Computed values

[r²SCAN] tetragonal TlCuFeSe2 in I-4m2: net moment = 0.00 μB/atom
[r²SCAN+rVV10] tetragonal ZrTa2 in I4/mmm: net moment = 0.00 μB/atom
[r²SCAN+rVV10] MnCrO4 in C2/m: net moment = 0.83 μB/atom; vs measured: Mn0.5Cr0.5O2 (alloy, orthorhombically distorted rutile, CaCl2 type, Pnnm): saturation moment per atom = 0.107 μB
[GGA-PBEsol] CoAl in P4/mmm, on the lattice of TiAl: net moment = 0.35 μB/atom